Simulation summary

Within rev-vdW-DF2, ordered MoS0.5Se1.5 in No. 6 is found to have a cell volume V (6 atoms) of 121.9 Å³.

Nb2Al in No. 194 was studied in DFT (PBEsol), where its cell volume (Z = 2) equals 101.0 Å³.

Within DFT (PBE), MnCoPd3Ni3 in No. 25 is found to have a unit cell volume (Z = 1) of 104.4 Å³.

VZn2Ge in P4/mmm was studied in DFT (PBE), where its unit cell volume equals 57.85 Å³ and its number of formula units Z equals 1.